{"formula": "A-type lanthanum oxide", "xc": "PET-OMAD-S (machine-learned potential)", "remark": "doubtful: it relaxed to a cell whose proportions differ from the given one's by over 8%", "unit-cell volume [Å³]": 79.19, "number of atoms in the cell": 5, "volume per atom [Å³]": 15.84}
{"formula": "Zn2SSe", "sg": "Cm", "xc": "Stillinger-Weber (force field)", "unit-cell volume [Å³]": 343.1, "number of atoms in the cell": 16}
{"formula": "UNa4O5", "sg": "I4/m", "xc": "PET-OMat-S (machine-learned potential)", "unit-cell volume [Å³]": 273.1, "number of formula units Z": 2}
{"formula": "AcSeBr", "sg": "P21/c", "xc": "DFT (r2SCAN)", "unit-cell volume (Z = 4) [Å³]": 437.0}
{"formula": "AuPt3", "sg": "Cmmm", "xc": "EAM (force field)", "unit-cell volume (Z = 2) [Å³]": 124.0}
{"formula": "cubic Laves phase Al2Sc", "xc": "DFT (PBE)", "unit-cell volume [Å³]": 436.8, "number of atoms in the cell": 24, "volume per atom [Å³]": 18.20}
{"formula": "Cs2KLaF6", "sg": "I4/m", "xc": "DFT (r2SCAN)", "unit-cell volume [Å³]": 451.2, "number of formula units Z": 2}
{"formula": "zinc-blende HgSe", "sg": "F-43m", "xc": "DFT (r2SCAN)", "unit-cell volume (8 atoms) [Å³]": 236.4, "volume per atom [Å³]": 29.55}
{"formula": "CaKSb", "sg": "P4/nmm", "xc": "PET-MAD-S 1.6 (machine-learned potential)", "unit-cell volume (6 atoms) [Å³]": 232.9, "volume per atom [Å³]": 38.82}
{"formula": "SnTiS2Se2", "sg": "P-3m1", "xc": "SCAN+rVV10", "unit-cell volume (6 atoms) [Å³]": 136.7, "volume per atom [Å³]": 22.78}
{"formula": "Sn6SSe5", "sg": "C2/m", "xc": "PET-OMat-S (machine-learned potential)", "unit-cell volume (Z = 2) [Å³]": 655.5}
{"formula": "InGaPBi", "sg": "P2221", "xc": "DFT (PBEsol)", "unit-cell volume (8 atoms) [Å³]": 225.3}
{"formula": "AuCaP", "sg": "P6_3/mmc", "xc": "DFT (r2SCAN)", "unit-cell volume [Å³]": 125.0, "number of atoms in the cell": 6, "volume per atom [Å³]": 20.83}
{"formula": "C12H24MgO2", "sg": "P-1", "xc": "r2SCAN+rVV10", "unit-cell volume [Å³]": 604.5, "number of atoms in the cell": 78}
{"formula": "NiZr2N", "sg": "Cmcm", "xc": "DFT (r2SCAN)", "unit-cell volume [Å³]": 230.1, "number of formula units Z": 4}
{"formula": "CoMnTe2", "sg": "P-3m1", "xc": "DFT (PBE)", "remark": "doubtful", "unit-cell volume [Å³]": 80.41, "number of atoms in the cell": 4, "volume per atom [Å³]": 20.10}
{"formula": "bulk Janus 3R-MoSSe", "xc": "GFN1-xTB (tight binding)", "remark": "doubtful: it relaxed to a cell whose proportions differ from the given one's by over 8%", "unit-cell volume (hexagonal axes, 9 atoms) [Å³]": 169.2, "volume per atom [Å³]": 18.80}
{"formula": "Ga5AlSb3As3", "sg": "P3m1", "xc": "PET-OMAD-S (machine-learned potential)", "unit-cell volume (12 atoms) [Å³]": 308.2}
{"formula": "YCrGe3", "sg": "P63/mmc", "xc": "DFT (PBEsol)", "unit-cell volume (Z = 2) [Å³]": 174.3}
{"formula": "LiBeAsO4", "sg": "I-4", "xc": "DFT (r2SCAN)", "unit-cell volume [Å³]": 148.4, "number of atoms in the cell": 14, "volume per atom [Å³]": 10.60}
{"formula": "Mo3Ru2N5", "sg": "P-6m2", "xc": "DFT (r2SCAN)", "unit-cell volume [Å³]": 102.5, "number of formula units Z": 1, "volume per atom [Å³]": 10.25}
{"formula": "BeMn3Nb2", "sg": "R-3m", "xc": "DFT (PBEsol)", "unit-cell volume (hexagonal axes) [Å³]": 221.4, "number of formula units Z": 3}
{"formula": "ScGa17O42As6", "sg": "P1", "xc": "r2SCANh", "unit-cell volume [Å³]": 761.6, "number of atoms in the cell": 66}
{"formula": "TcFeBa2O6", "sg": "P6_3mc", "xc": "DFT (r2SCAN)", "unit-cell volume (20 atoms) [Å³]": 272.6, "volume per atom [Å³]": 13.63}